cubic BeS (110) with a cubic YPt$_{3}$ (110) overlayer by r²SCAN+rVV10 => shortest nearest-neighbor distance across the interface 2.25 Å, interface dipole -0.01 eV
tetragonal WO$_{3}$ (001) with a tetragonal Hf$_{3}$Ge (100) overlayer by r²SCAN+rVV10 => shortest nearest-neighbor distance across the interface 2.07 Å, interface dipole -2.45 eV
cubic ThO$_{2}$ (111) with a hexagonal NiSb (0001) overlayer by r²SCAN+rVV10 => shortest nearest-neighbor distance across the interface 1.87 Å, interface dipole 1.49 eV
rhombohedral KNdTe$_{2}$ (10-14) with a tetragonal Mo$_{5}$Si$_{3}$ (100) overlayer by r²SCAN+rVV10 => shortest nearest-neighbor distance across the interface 2.75 Å, interface dipole 1.11 eV
tetragonal SrS$_{2}$ (112) with a tetragonal ZrH$_{2}$ (101) overlayer by r²SCAN+rVV10 => shortest nearest-neighbor distance across the interface 2.50 Å, interface dipole 0.77 eV
Fm-3m ErAs(100) on R-3m CaCN2(01-12) by r²SCAN+rVV10 => shortest nearest-neighbor distance across the interface 2.35 Å, interface dipole 1.38 eV
tetragonal CdZnTe$_{2}$ (112) [zincblende (110)] with a rhombohedral LiPb (11-20) overlayer by r²SCAN+rVV10 => shortest nearest-neighbor distance across the interface 2.73 Å, interface dipole -0.67 eV
tetragonal La$_{2}$Pd$_{2}$O$_{5}$ (100) with an orthorhombic AuSn$_{4}$ (001) overlayer by r²SCAN+rVV10 => shortest nearest-neighbor distance across the interface 2.05 Å, interface dipole 1.22 eV
rhombohedral Bi$_{2}$Te$_{2}$S (0001) with a L12 NbRh$_{3}$ (110) overlayer by r²SCAN+rVV10 => shortest nearest-neighbor distance across the interface 2.62 Å
rhombohedral NdAlO$_{3}$ (10-11) with a hexagonal Re (10-10) overlayer by r²SCAN+rVV10 => shortest nearest-neighbor distance across the interface 2.01 Å, interface dipole 1.44 eV
half-Heusler YPtSb (110) with a rutile-type IrO$_{2}$ (110) overlayer by r²SCAN+rVV10 => shortest nearest-neighbor distance across the interface 2.14 Å, interface dipole 2.50 eV
antifluorite Be$_{2}$C (111) with a trigonal Ta$_{2}$C (0001) overlayer by r²SCAN+rVV10 => shortest nearest-neighbor distance across the interface 2.42 Å, interface dipole 1.79 eV